Computed values

Sr2CuIn3 (Cm) by r2SCAN → unit cell volume 328.7 Å³, number of atoms in the cell 12